Calculated properties

DFT-PBE gives TaZr3Si4 [Pm] a unit cell volume (Z = 2) of 274.6 Å³ and a volume per atom of 17.16 Å³.
PET-OMAD-S (machine-learned potential) predicts that Zr2TiCu [P4/mmm] has a unit cell volume of 72.81 Å³, a number of atoms in the cell of 4 and a volume per atom of 18.20 Å³.